Calculated properties

Formula, Theory, Remark, Bulk-crystal DC dielectric constant of the film material in the thickness direction, Clamped-ion bulk permittivity of the film material in the film thickness direction
film of lanthanum disilicate (001) on tungsten mononitride (10-10), r²SCAN+rVV10, this method missed its lab check, 10.7, 3.27